Computed values

trigonal KAu$_{3}$S$_{2}$ (P$\bar{3}$m1, no. 164) was studied in r2SCAN+rVV10, where its mean electron mass equals 0.43 electron masses.
Within r2SCAN, tetragonal La$_{5}$AgS$_{8}$ (I$\bar{4}$, no. 82) (+1.6% equibiaxial strain in (100), other strain components zero) is found to have a mean electron mass of 0.90 electron masses.